According to r²SCAN, HfRh8Sb2 (Immm) has a ρλ product along the least favorable axis of 26.2 ×10⁻¹⁶ Ω m². According to r²SCAN, Y4CuC2S (P-6m2) has a ρλ product along the least favorable axis of 96.3 ×10⁻¹⁶ Ω m². At the r²SCAN level, Sr2Ca3Ga4 (No. 14) shows a ρλ product along the least favorable axis of 58.9 ×10⁻¹⁶ Ω m². According to r²SCAN, La2Ni9Sb (Cmmm) has a ρλ product along the least favorable axis of 24.6 ×10⁻¹⁶ Ω m² and a transport spin polarization of -1 %. At the r²SCAN level, LaCoRhSi2 (No. 119) shows a ρλ product along the least favorable axis of 18.3 ×10⁻¹⁶ Ω m². At the r²SCAN level, TaNb2Ru (No. 123) shows a ρλ product along the least favorable axis of 16.1 ×10⁻¹⁶ Ω m². At the r²SCAN level, Sc5Co4Ag (No. 123) shows a ρλ product along the least favorable axis of 82.2 ×10⁻¹⁶ Ω m². At the r²SCAN level, Co3Ni4Ir (No. 12) shows a ρλ product along the least favorable axis of 12.2 ×10⁻¹⁶ Ω m² and a transport spin polarization of 26 %.